Simulation summary

Formula, Space group, Case, Theory, Remark, Result
Th4OsRhTe2, P2/m, 189Os Mössbauer spectrum, r2SCAN+rVV10, -, isomer shift δ at the Os site referred to the iridium-189 source -3.41 mm/s
"a-SiO2/largely crystalline HfO2 with a dipole layer of mixed oxide, 50% Gd plus 50% Sm", -, -, r2SCAN, a learned potential made the glass, Vth change -0.564 V; increase in stack thickness 2.716 Å; energy difference ΔE per cation relative to the parent oxide crystal -0.130 eV
HfSSe, "P3m1, #156", at 0.5 gigapascals, rVV10, -, softest optical mode frequency at q = 0 (negative if unstable) 20.28 cm^-1
BaBi2O6, "Fddd, #70", positive charge carriers (holes), r2SCAN + spin-orbit coupling, -, maximum power factor divided by relaxation time at room temperature 6.1 ×10¹⁰ W/(m K² s); maximum power factor divided by relaxation time at 600 K 13 ×10¹⁰ W/(m K² s)
Ba2ZnSbN, "P2_1/m, #11", -, r2SCAN+rVV10, -, √⟨u_a²⟩ of Sb at 298 K 0.096 Å; root-mean-square displacement of antimony atoms along b at 298 K 0.090 Å; rms vibrational amplitude of antimony in the c direction at 298 K 0.114 Å; √⟨u_a²⟩ of N at 298 K 0.100 Å; root-mean-square displacement of nitrogen atoms along b at 298 K 0.116 Å; rms vibrational amplitude of nitrogen in the c direction at 298 K 0.139 Å
cubic ScAl3(100) deposited on monoclinic ZrO2(111), -, -, r2SCAN+rVV10, this method failed a lab check: work of separation, work per unit area to separate the interface into two free surfaces 1.42 J m-2
Ti8C3N4, "C2/m, #12", -, r2SCAN, -, E_f -1.5 eV/atom
Cd4Hg2STe5, P3m1, -, r2SCAN, -, softest optical mode frequency at q = 0 (negative if unstable) 13.39 cm^-1
PrMnSi, "P4/nmm, #129", -, HSE06, -, magnetic moment per atom 1.5 μB/atom
a-Si0.71Al0.29OxNy (N/(N+O) = 0.33), -, -, r2SCAN+rVV10, a learned potential made the glass, density 2.715 g/cm³; E 130.270 GPa; cation coordination number (mean) 4.047; mean bond distance 1.717 Å; formation energy E_f -2.297 eV/atom
AgMg3Se4, "Pm-3m, #221", -, r2SCAN+rVV10, -, shear modulus G 42 GPa; E 105 GPa
a-Si0.4N0.4O0.2, -, point defect As_O, HSE06, this method missed its lab check in oxides; a learned potential made the glass, SD of vertical charge transition level from E_VBM across defect sites (q: +1 → 0) 0.59 eV; SD of vertical charge transition level from E_VBM across defect sites (q: 0 → +1) 0.39 eV; SD of vertical charge transition level from E_VBM across defect sites (q: 0 → -1) 0.57 eV; SD of vertical charge transition level from E_VBM across defect sites (q: -1 → 0) 0.65 eV
Cu2HgGeSeS3, "Cm, #8", -, r2SCAN, "may be too low, without LO-TO splitting", maximum phonon frequency 372 cm^-1
BeGeN2, "Pna2_1, #33", point defect N_Ge, r2SCAN with HSE06 band edges, -, emission bandwidth at room temperature for hole capture by a center of charge -1 0.51 eV
RbK2InBr4, "P2/m, #10", -, r2SCAN+rVV10, -, n(In 5p) per atom summed over filled states 0.8; n(Br 4p) per atom summed over filled states 5.7; occupied Br 4p band center relative to the valence band maximum -1.81 eV
Hf2Zn2In, "P4/mbm, #127", -, r2SCAN, -, absorptive part of the interband relative permittivity at 0.5 eV 20; absorptive part of the interband relative permittivity at 0.75 eV 34; absorptive part of the interband relative permittivity at 1 eV 42; absorptive part of the interband relative permittivity at 1.25 eV 43; absorptive part of the interband relative permittivity at 1.5 eV 33; absorptive part of the interband relative permittivity at 2 eV 18